Simulation summary

When AlB2-type TaB2 (P6/mmm) is calculated with r2SCAN, the average linear coefficient of thermal expansion (CTE) at 100 K is 3.7 10⁻⁶/K, the average linear coefficient of thermal expansion (CTE) at 200 K is 5.7 10⁻⁶/K, the average linear coefficient of thermal expansion (CTE) at 300 K is 7.1 10⁻⁶/K, the average linear coefficient of thermal expansion (CTE) at 400 K is 8.0 10⁻⁶/K, the average linear coefficient of thermal expansion (CTE) at 500 K is 8.5 10⁻⁶/K and the average linear coefficient of thermal expansion (CTE) at 700 K is 9.1 10⁻⁶/K. Experimentally, it has a linear thermal expansion coefficient of 8.2 10⁻⁶/K.
When Al1 Ga3 Ge4 Li4 (I4̄2m, no. 121) is calculated with r2SCAN, the magnetization M is 0.00 μB/atom.
When Ga1 S3 Sb1 (R3c, no. 161) is calculated with PET-OMat-S (machine-learned potential), the enthalpy of formation is -0.32 eV per atom.
When Ba1 F8 Hg1 Pb2 (Pmmm, no. 47) is calculated with r2SCAN, the electric field gradient Vzz at Ba is -2.98 ×10²¹ V/m², the asymmetry parameter η of the Ba EFG tensor is 0.64, the magnitude of e²qQ/h at the Ba site is 17.0 MHz, the highest ν_NQR(Ba) is 9.05 MHz and the electric field gradient Vzz at Pb is -3.59 ×10²¹ V/m².
When C₁₁H₇O₃Re (P1̄, no. 2) is calculated with r2SCAN+rVV10, the minimum H–C interatomic distance is 1.08 Å, the minimum C–O interatomic distance is 1.16 Å, the nearest-neighbour spacing d(C–C) is 1.35 Å and the minimum Re–C interatomic distance is 1.90 Å.
When Zr5Ru6Zn (Immm) is calculated with r2SCAN, the spectral reflectance R(λ) at 450 nm is 51 %, the spectral reflectance R(λ) at 550 nm is 49 %, the spectral reflectance R(λ) at 633 nm is 50 % and the spectral reflectance R(λ) at 650 nm is 50 %.
We ran r2SCAN on FePt2Cu (P4/mmm) and found that its shear modulus G is 87.3 GPa, its Young's modulus is 231 GPa, its Poisson's ratio is 0.33, its density is 15.5 g/cm^3, its bulk modulus B is 221 GPa and its universal anisotropic index is 0.65. Measurements on it find a density of 15.62 g/cm³ (tulameenite, calculated from X-ray cell).
We ran r2SCAN on Ca1 Cu2 O4 Sr1 (I4/mmm, no. 139) and found that its E above hull is 26 meV atom⁻¹, its cohesive energy per atom is 4.83 eV per atom and its density is 5.32 g/cm^3.
When B4 Ir3 Mg1 (Cmcm, no. 63) is calculated with r2SCAN, the unscreened free-electron (Drude) plasma energy is 3.59 eV, the lowest bare plasma energy over all polarisations is 3.05 eV, the solar absorptance αs (opaque) is 55 %, the luminous transmittance of a 10 nm thick film is 26 %, the width of the energy range where the principal components of Re ε differ in sign is 0.04 eV and the interband ε2 averaged over 800–2500 nm is 10.
We ran r2SCAN on Bi1 Na4 O8 Y3 (R3̄m, no. 166) and found that its energy separation between the two highest valence bands is 1.32 eV.
We ran HSE06 on double perovskite Sr₂NiReO₆ and found that its theoretical band gap is 0.84 eV.
When As4 Ga5 In1 P2 (Pmm2, no. 25) is calculated with r2SCAN, the unit-cell edge length a is 4.000 Å, the lattice parameter b is 4.000 Å and the lattice parameter c is 17.07 Å.